DFT results

r2SCAN run on NiAs-type MnSb(112̄3) slab (P6₃/mmc) finished: surface formation energy = 0.79 J m⁻²